CuBe2GaS4 (space group I-42m), 600 K; DFT-r2SCAN; phonon frequency below which 50% of the heat is carried: 59 1/cm; phonon frequency below which 90% of the heat is carried: 192 1/cm
RbLuS2 (space group R-3m), 300 K; r²SCAN+rVV10; phonon frequency below which 50% of the heat is carried: 59 1/cm; phonon frequency below which 90% of the heat is carried: 106 1/cm
Be4TeO7 (space group F-43m), 300 K; DFT-r2SCAN; phonon frequency below which 50% of the heat is carried: 122 1/cm; phonon frequency below which 90% of the heat is carried: 405 1/cm
CaTaWO6 (space group P42nm), 300 K; r²SCAN+U; phonon frequency below which 50% of the heat is carried: 61 1/cm; phonon frequency below which 90% of the heat is carried: 177 1/cm